Computed values

Ti2IrSn (space group I4/mmm) by PBEsol → total magnetic moment per atom 0.00 μB/atom